| compound | space group | method | visible light transmittance of a 10 nm film [%] | hyperbolic window width [eV] | average interband ε₂ between 800 and 2500 nm |
|---|---|---|---|---|---|
| BaBiO3 (barium bismuthate) | Imma | r2SCAN | 91 | 0.06 | 0.04 |
| monoclinic tantalum trisulfide | - | r2SCAN+rVV10 | 49 | 0.61 | 2.7 |
| Ba4RhAuZn2 | P-6m2 | r2SCAN+rVV10 | 40 | 0.00 | 29 |
| NiSe | R-3m | r2SCAN+rVV10 | 43 | 0.61 | 26 |
| Sc2CH2 | P-3m1 | r2SCAN | 33 | 0.00 | 1.7 |
| Y3SeS2 | Immm | r2SCAN | 76 | 0.00 | 16 |
| Li4RhH5 | I4/mmm | r2SCAN | 80 | 0.00 | 7.3 |